Calculated properties

## SrMg2Bi2(10-11) on top of SiGe(110)
r2SCAN+rVV10 with HSE06 band edges results
ΔE_c (SrMg2Bi2 relative to SiGe): -0.15 eV

## InAs(110) on top of CuGaTe2(110)
r2SCAN+rVV10 results
remark: this method missed its lab check
ΔE_c (InAs relative to CuGaTe2): -1.06 eV

## Si(110) on top of GaP(110)
r2SCAN+rVV10 results
remark: this method missed its lab check
ΔE_c (Si relative to GaP): -0.68 eV
experiment: the interface of Si with GaP: conduction band offset = 0.33 eV (GaP's edge is the higher, (110) face, amorphous or crystalline Si on GaP(110), photoemission)

## cubic CdSe(110) on top of CuGaTe2(110)
r2SCAN+rVV10 results
remark: this method missed its lab check
ΔE_c (CdSe relative to CuGaTe2): -0.94 eV

## Cu3NbSe4(110) on top of PtO2(100)
r2SCAN+rVV10 with HSE06 band edges results
ΔE_c (Cu3NbSe4 relative to PtO2): 0.80 eV